According to r2SCAN+rVV10 with HSE06 band edges, I4/mcm Ta2B(001)/F-43m BeTe(100) (remark: this method failed a lab check: a barrier's change between two metals on one substrate) has an electron barrier of 1.79 eV and a hole barrier of 0.598 eV. According to r2SCAN+rVV10 with HSE06 band edges, Imm2 Cu2SnTe3(010)/F-43m GaAs(100) (remark: this method failed a lab check: a barrier's change between two metals on one substrate) has an electron barrier of 0.732 eV and a hole barrier of 0.574 eV. At the r2SCAN with HSE06 band edges level, NbTe2 on O-terminated diamond(001) (remark: this method failed its lab check) shows an electron barrier of 2.06 eV and a hole barrier of 3.23 eV. At the r2SCAN with HSE06 band edges level, MoN deposited on 6H-SiC(0001) (remark: this method failed its lab check) shows an electron barrier of 1.26 eV and a hole barrier of 1.65 eV.